TiVWCr (F-43m) by DFT-r2SCAN → unit cell volume (Z = 4) 229.1 Å³, volume per atom 14.32 Å³
HfAu (P4/nmm) by AM05 → unit cell volume 74.96 Å³, number of formula units Z 2
HgZnSSe (R3m) by Stillinger-Weber (force field) → unit cell volume (hexagonal axes) 288.1 Å³, number of formula units Z 3
Ca4Au2Bi5 (P2/m) by r2SCAN+rVV10 → unit cell volume (Z = 1) 306.8 Å³, volume per atom 27.89 Å³